MnNiCo6B4 [Amm2, No. 38] by r2SCAN → mean interatomic distance between nickel and its 15 nearest neighbouring atoms 2.454 Å